1. ordered Cs₂Zn₀.₅Cd₀.₅SbH (Pm): DFT (PBEsol) electron effective mass m* 0.39 m_0
2. Hg₆Ge₂O₇ (C2/m): r2SCAN shifted to the HSE06 gap calculated absorption edge offset above E_g 0.40 eV, energy at which direct absorption first reaches 10 per micrometre 3.49 eV, 589 nm absorption coefficient due to k-conserving transitions 0.00 per μm, η_max of an ideal 0.5 μm thick solar cell (direct transitions only) 4.9 %
3. Sr₈In₂Ge (C2/m): r2SCAN meta-GGA slope of ln(magnetic moment) vs. ln(volume) 0.76, inverse volume compressibility 19.9 GPa
4. gallium vanadate (GaVO₄) (Cmcm): DD-r2SCANH calculated VBM–CBM gap 5.76 eV